Simulation summary

According to PBEsol+DMFT, BiIn₂Ni₂Sb (space group P4̄m2, #115) has an electronic heat capacity coefficient γ of 5.778 mJ/(mol K²).